DFT results

According to r2SCAN meta-GGA, CrMoSi4 (space group P4/mmm) has a formation energy of -0.35 eV/atom.
At the r2SCAN meta-GGA level, perovskite IrSrO3 (space group Pnma) shows a formation energy of -1.79 eV/atom.
According to r2SCAN meta-GGA, GaIn2Sr8 (space group C2/m) has a formation energy of -0.34 eV/atom.
At the r²SCAN+rVV10 level, AgBaSe2 (space group P4/mmm) shows a formation energy of -1.20 eV/atom.
According to r²SCAN+rVV10, Ba2SiS4 (space group Pnma) has a formation energy of -1.92 eV/atom.
According to N12, LaPdIrGe2 (space group I-4m2) has a formation energy of -0.85 eV/atom.
At the r2SCAN meta-GGA level, TiLa2N2S2 (space group I4/mmm) shows a formation energy of -2.18 eV/atom.
According to r2SCAN meta-GGA, Ba2Pd6GeBi (space group C2/m) has a formation energy of -0.60 eV/atom.
According to r2SCAN meta-GGA, Ti2LuLiO6 (space group Pnma) has a formation energy of -3.35 eV/atom.
According to HSE06 hybrid DFT, Cu32SrBa15O32 (space group I-4m2) has a formation energy of -1.43 eV/atom.
According to r2SCAN meta-GGA, Cu2Rh (space group P-3m1) has a formation energy of 0.03 eV/atom.
According to r2SCAN meta-GGA, IrNi2Te4 (space group C2/m) has a formation energy of -0.18 eV/atom.
At the r²SCAN+rVV10 level, AlGeTe (space group R-3m) shows a formation energy of -0.33 eV/atom.
At the r2SCAN meta-GGA level, PaPdBa2O6 (space group P4/mmm) shows a formation energy of -2.78 eV/atom.
At the DFT-LDA level, Pt2HfSe5Te (space group Cm) (remark: doubtful: it includes the strain energy of another functional's geometry) shows a formation energy of -0.58 eV/atom.
According to r2SCAN meta-GGA, In2Ag5O6 (space group P-31m) has a formation energy of -0.80 eV/atom.
At the r²SCAN+U+rVV10 level, FeCdCl4 (space group P-42c) shows a formation energy of -1.18 eV/atom.
According to r2SCAN meta-GGA, Pt3NiSi4 (space group Pmn21) has a formation energy of -0.64 eV/atom.
According to r2SCAN meta-GGA, Ga2ZnAu2Sr (space group P-3m1) has a formation energy of -0.49 eV/atom.
According to DFT (PBEsol), In3Se2SF3 (space group R32) has a formation energy of -1.24 eV/atom.
According to HSE06 hybrid DFT, Pt3Ir3Nb2 (space group Fmmm) has a formation energy of -0.71 eV/atom.
According to r2SCAN meta-GGA, Fe2CeSiC (space group Cmcm) has a formation energy of -0.39 eV/atom.
At the r2SCAN meta-GGA level, PdNiSi (space group P-62m) shows a formation energy of -0.61 eV/atom.
At the HSE06 hybrid DFT level, Sn2In8O15 (space group C2/c) shows a formation energy of -1.50 eV/atom.
At the r2SCAN meta-GGA level, LiCe2N3 (space group Immm) shows a formation energy of -1.38 eV/atom.
At the vdW-DF-cx level, K2NiF4-type RuBa2O4 shows a formation energy of -2.22 eV/atom.
According to r2SCAN meta-GGA, Pd4Pt4Zn3 (space group Cm) has a formation energy of -0.35 eV/atom.
According to HSE06 hybrid DFT, Ga4InAs3Sb2 (space group R3m) has a formation energy of -0.32 eV/atom.
According to MACE-MPA-0 (machine-learned potential), InGaBi2O8 (space group P-1) has a formation energy of -1.32 eV/atom.
At the r2SCAN meta-GGA level, MgSr8 (space group I4/mmm) shows a formation energy of 0.02 eV/atom.
According to r2SCAN meta-GGA, Sn2CdLi4S7 (space group Cc) has a formation energy of -1.03 eV/atom.
At the DFT (PBEsol) level, Zn2Be3Se2Te3 (space group R3m) shows a formation energy of -0.46 eV/atom.